{"compound": "InAl3AsSb3", "space_group": "R3m", "method": "PET-OMAD-S (machine-learned potential)", "volume of the conventional unit cell (hexagonal axes) [Å³]": 690.1, "number of formula units Z": 3}
{"compound": "BaAg₃Ge", "space_group": "I4mm", "method": "HISS", "volume of the conventional unit cell [Å³]": 243.6, "number of atoms in the cell": 10}